First-principles data

formula & space group & functional & average distance from P to its 4 nearest neighbors [Å] & average distance from As to its 4 nearest neighbors [Å] \\
\hline
ordered MgGeAs0.5P1.5 & No. 5 & r²SCAN & 2.440 & 2.515 \\